DFT results

Q: What does DFT-PBEsol give for 21H-SiC [P3m1] (+1% biaxial strain in the (0001) plane)?
A: The calculated smallest direct gap is 2.606 eV.
In experiments on unstrained SiC (cubic, F-43m), the smallest direct gap is 6.0 eV (300 K).

Task: estimate the DFT-r2SCAN result for CaWS4 [I41/a].
Answer: formation energy -1.09 eV per atom

Task: estimate the r²SCAN+rVV10 result for a (100)-oriented Mg<sub>2</sub>SnSe<sub>4</sub> surface [Pnma, #62] (Mg termination above 2 Se).
Answer: filled surface states above valence top 0.29 eV and tensile surface stress averaged over directions -0.9 N/m

Q: What does DFT-r2SCAN give for a (110)-oriented ZnBe<sub>2</sub>O<sub>3</sub> surface [Cmc2<sub>1</sub>, #36]?
A: The surface energy is 1.40 J/m².